Calculated properties

Crystal, Space group, System, Method, Remark, Result
MgAtBr, "C2/m, #12", -, r2SCAN+rVV10, -, V_zz at the Mg nucleus -0.199 ×10²¹ V/m²; EFG asymmetry parameter η at the Mg site 0.66; Mg quadrupolar coupling magnitude 0.955 MHz; maximum magnesium nuclear quadrupole resonance (NQR) frequency 0.268 MHz; V_zz at the At nucleus -7.40 ×10²¹ V/m²; EFG asymmetry parameter η at the At site 0.64
ZrPb₂F₈, "Pnma, #62", -, r2SCAN + SOC, -, spin-splitting energy ΔE (VB) 0.00 meV; linear spin-splitting coefficient for holes 0.00 eV Å; SOC-induced conduction-band spin splitting 0.00 meV; conduction band spin splitting parameter α_c 0.00 eV Å
BeMgSi₂As₄, "I-4, #82", -, r²SCAN, -, V_zz at the Mg nucleus 0.128 ×10²¹ V/m²; EFG asymmetry parameter η at the Mg site 0.00; Mg quadrupolar coupling magnitude 0.617 MHz; maximum magnesium nuclear quadrupole resonance (NQR) frequency 0.185 MHz; V_zz at the Be nucleus 0.112 ×10²¹ V/m²; EFG asymmetry parameter η at the Be site 0.00
LiCmPo₂, "R-3m, #166", -, r2SCAN+rVV10, -, Cm spin moment magnitude (with SOC) 6.71 μB
RuCo2GeSi2, Amm2, -, PET-OMat-S (machine-learned potential), -, lowest zone-center optical phonon frequency (negative if imaginary) 100.0 cm⁻¹
HgBiO₂Br, "P2₁/m, #11", -, r2SCAN+rVV10 shifted to the HSE06 gap, -, direct-transition absorption onset at α = 1 × 10⁴ cm⁻¹ 3.11 eV; calculated onset–gap separation (E_onset − E_gap) 0.47 eV; direct-transition absorption onset at α = 10 × 10⁴ cm⁻¹ 3.25 eV; absorption coefficient at 589 nm from direct transitions 0.00 per μm; theoretical maximum power conversion efficiency of a 0.5 μm thick solar cell from direct absorption 2.8 %
CoMoSi, "Pnma, #62", -, r²SCAN, -, stiffness coefficient c44 149 GPa; stiffness coefficient c55 133 GPa; stiffness coefficient c66 157 GPa
galaxite (manganese(II) aluminate), -, "temperature: 300, grain: 20", r2SCAN+U, without scattering by spins, "phonon thermal conductivity κ_ph in the direction where it is highest, from the Boltzmann equation with r2SCAN+U at 300 K 18.78 W/m-K; orientation-averaged κ_ph at 300 K with all elements monoisotopic (Boltzmann transport, r2SCAN with a Hubbard U correction) 18.80 W/m-K; r2SCAN+U phonon thermal conductivity in the a direction at 300 K from Boltzmann transport theory 18.78 W/m-K; r2SCAN+U phonon thermal conductivity in the b direction at 300 K from the Boltzmann transport equation 18.78 W/m-K; r²SCAN+U Boltzmann transport lattice thermal conductivity κ_lat along [001] at 300 K 18.78 W/m-K"
SnRuVTi, "F-43m, #216", -, r²SCAN, -, absorptive part of the interband relative permittivity at 3 eV 31; absorptive part of the interband relative permittivity at 5 eV 11
Cs3CoBr5, I4/mcm, "neutral Co vacancy, Co-rich", r2SCAN+U+rVV10, -, Δμ_tot -1 μB
Co₆TmGe₆, "P6/mmm, #191", -, r²SCAN, -, resistivity–mean free path product along the worst axis 55.8 ×10⁻¹⁶ Ω m²
Ir5Co9, P3m1, -, OFR2, doubtful: it includes the strain energy of another functional's geometry, enthalpy of formation 0.07 eV atom⁻¹
Ca2LaZn2In2, R-3m, -, r²SCAN, -, CIE L* 77; a* (CIELAB colour) 0.00; b* (CIELAB color) 7; CIELAB chroma C* 7
α-gallium mononitride, -, B substituting for Ga (BGa), r²SCAN, -, donor level (+/0) above E_v -0.42 eV
ScZrAuZn, P4mm, "Ta substituting for Zr, 1 in 8", HSE12s, -, electronic density of states near the Fermi level (within about 0.4 eV) 0.634 states/eV per atom
V₃Cr₂TlS₈, "Cm, #8", -, r²SCAN, -, V_zz at the Tl nucleus -4.56 ×10²¹ V/m²; EFG asymmetry parameter η at the Tl site 0.13
Bi2SiO5, Cmc21, "Cl on O's site, site 8b at 0.25 0.49 0.22", HSE, further charges may be stable, donor level (+/0) above E_v 4.02 eV; donor level (+/0) below E_c 0.00 eV
GaAuZr₂, "Pmmm, #47", -, GGA-PBEsol, -, enthalpy of formation -0.57 eV atom⁻¹
Ag2P2O7, C2/c, -, r²SCAN, -, square root of the per-axis mean-square displacement (MSD) of Ag at 298 K 0.104 angstrom; square root of the per-axis mean-square displacement (MSD) of P at 298 K 0.088 angstrom; square root of the per-axis mean-square displacement (MSD) of O at 298 K 0.117 angstrom
YLi₂O₆I (11-20) surface, "R-3, #148", 7.7 Å thick, SevenNet-l3i5 (machine-learned potential), -, E_surf 1.25 J m⁻²
Ge/Si0.3125Ge0.6875 on Ge(110), -, -, HSE06 + SOC, -, conduction band offset E_c(Si₀.₃₁₂₅Ge₀.₆₈₇₅) − E_c(Ge) -0.0305 eV; valence band offset E_v(Ge) − E_v(Si₀.₃₁₂₅Ge₀.₆₈₇₅) 0.207 eV; calculated bandgap of Ge 0.716 eV; calculated bandgap of Si₀.₃₁₂₅Ge₀.₆₈₇₅ 0.893 eV
Cu₈Si, "I4/mmm, #139", -, r²SCAN, -, volume 11.5 Å3/atom
C15H6BrF4N, P-1, -, r2SCAN+rVV10, -, E above hull 368 meV per atom; E_coh per atom 5.37 eV atom⁻¹; mass per unit volume 1.97 g/cm3
Rh₂AlAu₃S₆, "C2/m, #12", -, PET-OMAD-S (machine-learned potential), -, enthalpy of formation -0.54 eV atom⁻¹